r2SCAN+U gives Ni2Co(PO4)2 in P21/c a cell volume of 281.1 Å³ and a number of atoms in the cell of 26.

PBEsol gives ZnAl2O4 spinel a cell volume V of 531.0 Å³, a number of atoms in the cell of 56 and a volume per atom of 9.481 Å³.

PBEsol gives Ca2AlTaO6 in P21/c a conventional cell volume of 220.0 Å³ and a number of formula units Z of 2.

r2SCAN gives monoclinic K3Cd2SbO6 in C2/m, no. 12 a conventional cell volume (Z = 2) of 352.1 Å³.

HSE06 predicts that CsNaOsO4 in I-4 has a conventional cell volume of 336.0 Å³ and a number of atoms in the cell of 14.

PET-OMat-S (machine-learned potential) predicts that hexagonal Zr3CoNi2Si3 in P-62m, no. 189 has a volume of the conventional unit cell of 133.5 Å³ and a number of atoms in the cell of 9.

HSE06 gives orthorhombic LiNbN2 in Pnma, no. 62 a conventional cell volume (Z = 4) of 187.5 Å³ and a volume per atom of 11.72 Å³.

PBE gives FeSi-type OsSi in P2_13, no. 198 a volume of the conventional unit cell (8 atoms) of 109.8 Å³.

PBEsol predicts that hexagonal GeTiO4 in P6_3mc, no. 186 has a cell volume of 271.6 Å³ and a number of formula units Z of 2.

r2SCAN gives tetragonal Mn3Ni4Ga in P4/mmm, no. 123 a unit cell volume (8 atoms) of 98.72 Å³ and a volume per atom of 12.34 Å³.

r2SCAN+U gives tetragonal CaV4O9 in P4/n, no. 85 a cell volume V of 345.5 Å³, a number of atoms in the cell of 28 and a volume per atom of 12.34 Å³.

MACE-MPA-0 (machine-learned potential) gives rhombohedral PbHg3S3Te in R3m, no. 160 a cell volume (hexagonal axes) of 746.7 Å³, a number of atoms in the cell of 24 and a volume per atom of 31.11 Å³.

PBEsol predicts that monoclinic TiPt3Si3Ge in Pm, no. 6 has a cell volume of 123.0 Å³ and a number of atoms in the cell of 8.

r2SCAN predicts that hexagonal CmP3O9·3H2O in P-6, no. 174 has a unit cell volume (22 atoms) of 233.0 Å³ and a volume per atom of 10.59 Å³.

SevenNet-0 (machine-learned potential) gives monoclinic Li8Pb3 in C2/m, no. 12 a volume of the unit cell of 421.1 Å³ and a number of formula units Z of 2.

PET-OMat-S (machine-learned potential) predicts that ZnSiPAs in Cc has a unit cell volume (16 atoms) of 331.3 Å³.